Within r2SCAN+rVV10, Cd4SnGe2SiAs8 [P-4] is found to have a calculated density of 5.49 g/cm³, an energy relative to competing phases of 6 meV per atom and a cohesion energy of 3.04 eV atom⁻¹.
Ba₂SrCa₂Ge₂N₆ [C2/m, monoclinic] was studied in r2SCAN, where its calculated density equals 4.84 g/cm³ and its cohesion energy equals 4.34 eV atom⁻¹.
Within r2SCAN+rVV10, amorphous Ge17S50Te33 (remark: a learned potential made the glass) is found to have a mass density (ρ) of 3.85 g/cm³.
Within r2SCAN, ScPb [P4/mmm, tetragonal] is found to have a calculated density of 8.59 g/cm³, an energy relative to competing phases of 97 meV per atom, a cohesion energy of 3.85 eV atom⁻¹ and an electronic DOS g(E_F) of 0.48 per eV per atom.
Within r2SCAN, amorphous Co₅₇Ni₂₇Y₁₆ (remark: a learned potential made the glass) is found to have a mass density (ρ) of 7.75 g/cm³.
orthorhombic LuFeO₃ was studied in r2SCAN+U, where its calculated density equals 8.45 g/cm³ and its energy relative to competing phases equals -11 meV per atom. When it is measured, the density is 8.46 g/cm³ (single crystal, X-ray density, X-ray diffraction).
Within r2SCAN, W₃O₅ [P1̄, triclinic] is found to have a calculated density of 10.82 g/cm³, an energy relative to competing phases of 103 meV per atom and a cohesion energy of 6.63 eV atom⁻¹.
GaSe [C2] was studied in vdW-DF-cx, where its calculated density equals 5.04 g/cm³. In experiments on GaSe (hexagonal), the density is 5.03 g/cm³ (300 K).